Computed values

## BaSrGa4 (F-43m)
PBEsol results
unit cell volume: 550.2 Å³
number of formula units Z: 4